{"compound": "MgV4O5", "space_group": "C2/m", "method": "a test of r²SCAN+U's magnetic order (no splitting calculated)", "remark": "not an altermagnet", "mean altermagnetic splitting in HSE06 [eV]": 0.000}